KBa2InI6 (R3, no. 146) was studied in r²SCAN+rVV10, where its formation energy equals -1.61 eV/atom.

Within vdW-DF3-opt2, LiAlSi2O6 (C2/c) is found to have a formation energy of -2.96 eV/atom. In the lab, it shows a formation enthalpy of -3053.5 kJ/mol (α-spodumene, 298.15 K).

CuNO3 (R-3c, no. 167) was studied in SevenNet-l3i5 (machine-learned potential), where its formation energy equals -0.21 eV/atom.

MgIn2Sn2 (P4/mbm, no. 127) was studied in r2SCAN, where its formation energy equals 0.07 eV/atom.